First-principles data

DFT-r2SCAN predicts that Y2MgSnN (P4/mmm) has an absorption of a small sphere in water (400 to 700 nm) of 13 μm²/μm³ and an absorption of a small sphere in water (700 to 1350 nm) of 9.8 μm²/μm³. DFT-r2SCAN gives Y2GaAs (Cmcm) an absorption of a small sphere in water (400 to 700 nm) of 13 μm²/μm³ and an absorption of a small sphere in water (700 to 1350 nm) of 6.9 μm²/μm³.